DFT results

Within r2SCAN+rVV10, CeCl8CuLi2 in P-1, No. 2 is found to have a net magnetic moment per formula unit of 0.00 μB.
BiP2O6F in P21 was studied in r2SCAN+rVV10, where its net magnetic moment equals 0.00 μB per formula unit.
Fe5Ni6Ga in C2/m was studied in DFT (PBEsol) (remark: another spin order may be lower), where its magnetic moment equals 15.52 μB/formula unit.
Within r2SCAN meta-GGA, Li29Mg6Ni4 in I4/mmm (remark: the magnetic order is undecided) is found to have a net moment per formula unit of 0.59 μB.
BIrNb in Pnma, No. 62 was studied in r2SCAN meta-GGA, where its magnetic moment equals 0.00 μB per formula unit.
Within r2SCAN+rVV10, CoMg2Se3 in Pmm2, No. 25 is found to have a magnetic moment of 0.00 μB/formula unit.
MnNiS2 in R-3m, No. 166 was studied in DFT (PBEsol) (remark: doubtful), where its net moment per formula unit equals 3.04 μB.
Within DFT (PBEsol), B3Cd4GdO10 in Cm, No. 8 (remark: in its own antiferromagnetic order) is found to have a net magnetic moment of 0.00 μB/formula unit.